At the HSE06 level, a Cr-for-Si substitution in a-Si₀.₄₂₈₆N₀.₅₇₁₄ (remark: this method missed its lab check in oxides; a learned potential made the glass; often inside a band) shows a standard deviation over sites of the vertical level above valence band (charge -1 to -2) of 0.28 eV.
According to r2SCAN shifted to the HSE06 gap, Al₄SnO₇ (Pmn2₁, no. 31) has an onset of direct absorption at 1 per μm of 5.08 eV, a computed onset above band gap of 0.41 eV, an onset of direct absorption at 10 per μm of 5.34 eV, a direct absorption at 589 nm of 0.00 per μm and an efficiency of an ideal solar cell 0.5 μm thick by direct absorption of 0.0 %.
According to r2SCAN shifted to the HSE06 gap, Na2Fe2OSe2 (I4/mmm) has an onset of direct absorption at 1 per μm of 3.09 eV, a computed onset above band gap of 0.48 eV, an onset of direct absorption at 10 per μm of 3.18 eV, a direct absorption at 589 nm of 0.00 per μm and an efficiency of an ideal solar cell 0.5 μm thick by direct absorption of 3.2 %.
According to r2SCAN+rVV10 shifted to the HSE06 gap, C23H22O5 (P1) has a refractive index at long wavelengths of 1.78, an electronic permittivity of 3.18, a refractive index at 589 nm of 1.85, a birefringence at long wavelengths of 0.381, a birefringence at 589 nm of 0.457 and a Abbe number of 14.